Hf2ZrNi2Pd2As4 [Pm] by DFT (r2SCAN) → field gradient Vzz (Zr) -3.84 ×10²¹ V/m², field gradient's asymmetry (Zr) 0.52, quadrupole coupling size (Zr) 16.3 MHz, highest NQR line (Zr) 4.67 MHz
Cs₂LiO₄V [Cmc2₁, no. 36] by DFT (r2SCAN) → field gradient Vzz (Li) 0.151 ×10²¹ V/m², field gradient's asymmetry (Li) 0.60, quadrupole coupling size (Li) 0.146 MHz, highest NQR line (Li) 0.077 MHz, field gradient Vzz (V) 2.64 ×10²¹ V/m², field gradient's asymmetry (V) 0.11